First-principles data

We ran MACE-MPA-0 (machine-learned potential) on gallium niobate (GaNbO4) (space group P-4m2) and found that its unit-cell volume is 64.11 Å³ and its number of formula units Z is 1.